crystal  symmetry  system  theory  λe-ph  mean free path of electrons at 300 K [nm]  experiment
face-centered cubic Au  -  +1% uniaxial strain parallel to [110]  DFT (r2SCAN)  0.213  30.29  unstrained Au (Fm-3m): electron–phonon coupling constant 0.13 (femtosecond pump-probe reflectivity)
Cu2Ir  Cmcm  -  DFT (r2SCAN)  0.243  6.812  -
ScHf₃N₄  Cmmm, No. 65  -  DFT (r2SCAN)  0.648  6.135  -
TaWNb₂C₄  Pmm2, No. 25  in the TaWMo₂C₄ lattice  DFT (r2SCAN)  0.939  2.440  -